Simulation summary

chromium diantimonide (Pnnm) by r²SCAN => cell volume V (Z = 2) 140.6 Å³
WSSe (P-3m1) by PET-MAD-S 1.6+D3(BJ) (machine-learned potential) => unit cell volume (Z = 4) 231.4 Å³
Hf<sub>2</sub>B<sub>3</sub> (Cmcm) by GGA-PBEsol => cell volume 217.6 Å³, number of atoms in the cell 20, volume per atom 10.88 Å³
NiOF<sub>3</sub> (C2/m) by rVV10 => cell volume V 243.6 Å³, number of atoms in the cell 20, volume per atom 12.18 Å³
Sb2Te3 (P-3m1) by vdW-DF3-opt2 => cell volume V 166.2 Å³, number of atoms in the cell 5
Pd<sub>2</sub>In<sub>3</sub> (P-3m1) by r²SCAN => unit cell volume 99.80 Å³, number of atoms in the cell 5, volume per atom 19.96 Å³
zinc blende SiSn by MACE-MPA-0 (machine-learned potential) => cell volume 218.3 Å³, number of formula units Z 4
UBN (Cmcm) by r²SCAN => unit cell volume (Z = 4) 142.9 Å³
Bi<sub>4</sub>P<sub>2</sub>Se<sub>3</sub>S (Cm) by r²SCAN => conventional cell volume 545.7 Å³, number of formula units Z 2
Ca<sub>2</sub>PtCuAl<sub>4</sub> (Amm2) by HSEsol => volume of the conventional unit cell 305.6 Å³, number of formula units Z 2
GaNaTe3 (Pnma, no. 62) by r²SCAN+rVV10 => cell volume V (20 atoms) 647.8 Å³
TaNbAu<sub>8</sub>Ag<sub>2</sub> (P4/mmm) by PET-OMat-S (machine-learned potential) => unit cell volume 214.1 Å³, number of formula units Z 1, volume per atom 17.84 Å³
In<sub>2</sub>PAs (P3m1) by MACE-MPA-0 (machine-learned potential) => cell volume 225.1 Å³, number of formula units Z 2, volume per atom 28.14 Å³
RuCo<sub>2</sub>Ni<sub>2</sub> (R-3m) by r²SCAN => unit cell volume (hexagonal axes, Z = 3) 170.9 Å³
AgC<sub>5</sub>N<sub>6</sub>H<sub>3</sub> (P2<sub>1</sub>/c) by r²SCAN+D4 => unit cell volume (60 atoms) 622.2 Å³
K<sub>2</sub>MoF<sub>6</sub> (P-3m1) by GGA-PBEsol => cell volume (9 atoms) 134.9 Å³
InAlSb<sub>2</sub> (R3m) by PET-MAD-S 1.6 (machine-learned potential) => volume of the unit cell (hexagonal axes) 385.8 Å³, number of formula units Z 3, volume per atom 32.15 Å³
BaAl<sub>2</sub>Si<sub>2</sub> (Pnma) by r²SCAN => volume of the unit cell 468.6 Å³, number of formula units Z 4
boron phosphide (Fmm2) by DFT-LDA => unit cell volume (8 atoms) 126.9 Å³, volume per atom 15.86 Å³
Y<sub>3</sub>IrO (R-3c) by SevenNet-0 (machine-learned potential) => conventional cell volume (hexagonal axes) 614.6 Å³, number of atoms in the cell 30, volume per atom 20.49 Å³
Rb<sub>4</sub>Te<sub>2</sub>S<sub>5</sub> (Cm) by r²SCAN+rVV10 => unit cell volume (Z = 2) 746.7 Å³
CsTlCo<sub>2</sub>Br<sub>6</sub> (C2/c) by r²SCAN+U+rVV10 => unit cell volume 1345 Å³, number of formula units Z 4
HfNb<sub>4</sub>C<sub>3</sub>NH (Cm) by GGA-PBEsol => unit cell volume (20 atoms) 219.0 Å³
Sc<sub>6</sub>As<sub>5</sub>Se (C2/m) by PET-MAD-S 1.6 (machine-learned potential) => unit-cell volume (Z = 2) 493.2 Å³
ordered Sb<sub>1.5</sub>P<sub>2.5</sub>Ga (R3m) by GGA-PBEsol => unit-cell volume (hexagonal axes, 30 atoms) 752.5 Å³, volume per atom 25.08 Å³
CdFe<sub>3</sub>O<sub>4</sub> (R-3m) by LDA+U => conventional cell volume (hexagonal axes) 240.7 Å³, number of formula units Z 3
InGaS2 (C2/m) by r²SCAN => unit cell volume (16 atoms) 391.4 Å³
FeCoNi<sub>2</sub> (F-43m) by SevenNet-l3i5 (machine-learned potential) => cell volume V (Z = 4) 175.5 Å³, volume per atom 10.97 Å³
Zr<sub>5</sub>BSb<sub>3</sub> (P6<sub>3</sub>/mcm) by r²SCAN => unit-cell volume (Z = 2) 361.6 Å³
SrCo<sub>2</sub>Ge<sub>2</sub> (I4/mmm) by r²SCAN => unit-cell volume (10 atoms) 174.6 Å³
NaGd3F10 (Fm-3m) by PBE+U => volume of the unit cell (112 atoms) 1659 Å³
Pb<sub>6</sub>SiGeO<sub>2</sub> (P4/mmm) by HISS => cell volume 241.5 Å³, number of formula units Z 1, volume per atom 24.15 Å³